wurtzite aluminum nitride; GGA-PBE; conventional cell volume (4 atoms) 42.82 Å³; volume per atom 10.71 Å³
Mn3Ni3Li4O10 in P-1, No. 2; r²SCAN+rVV10; conventional cell volume (Z = 1) 172.6 Å³
HfMgSb in Fmmm, No. 69; GGA-PBEsol; conventional cell volume 538.9 Å³; number of formula units Z 8; volume per atom 22.46 Å³
InHf4MgN2 in P-6m2, No. 187; GGA-PBEsol; conventional cell volume (8 atoms) 133.4 Å³